DFT results

cubic Be3 Ni1 [Fm-3m]
functional: the RPA on the rivals' mixture (on r2SCAN's orbitals)
ΔE_RPA relative to the competing phase mixture: 54 meV atom⁻¹